Calculated properties

- tetragonal strontium tungsten oxide: r²SCAN first moment of the normalized strontium partial phonon density of states 138 1/cm, first moment of the normalized tungsten partial phonon density of states 193 1/cm, first moment of the normalized oxygen partial phonon density of states 454 1/cm
- MgZnO2 (No. 156), SL with (m, n) = (2, 2): PET-OMat-S+D3(BJ) (machine-learned potential) volume per atom 12.0 Å^3/atom
- ZnTiNb2O8 (No. 3): r²SCAN elastic modulus c44 52.6 GPa, elastic modulus c55 90.0 GPa, elastic modulus c66 40.3 GPa, elastic modulus c15 1.1 GPa, elastic modulus c25 -11.2 GPa, elastic modulus c35 0.6 GPa
- ZrFeC2 (No. 129): PET-OMat-S (machine-learned potential) Hill shear modulus 111.0 GPa, Hill Young's modulus EH 288.2 GPa, single-crystal elastic constant C11 400.3 GPa, single-crystal elastic constant C12 149.4 GPa, single-crystal elastic constant C13 143.6 GPa, single-crystal elastic constant C33 468.1 GPa